First-principles data

| Formula | Symmetry | Theory | Result |
|---|---|---|---|
| ScGaSn | Cmcm | r²SCAN | Drude plasma frequency 5.09 eV; rms Fermi velocity ⟨v_F²⟩^(1/2) 6.43 ×10⁵ m/s; ρ·λ 13.3 ×10⁻¹⁶ Ω m²; lowest free-carrier plasma energy 4.32 eV; largest intraband plasma frequency 6.33 eV; ρλ along the most favorable axis 9.27 ×10⁻¹⁶ Ω m² |
| Pd4Cu2Al | P1, no. 1 | r²SCAN | worst-axis ρ0λ 18.7 ×10⁻¹⁶ Ω m² |